Calculated properties

tetragonal intermetallic ZrNbAg (space group P4/nmm, No. 129) by r2SCAN, harmonic, at constant volume -> lattice specific heat at 298 K in the harmonic approximation (r2SCAN) 72.0 J/(mol K)